DFT results

crystal & space group & method & remark & ω$_{LO}$,max [cm-1] \\
\hline
YInF$_6$ & Fm-3m & DFT (r2SCAN) & has imaginary modes & 599 \\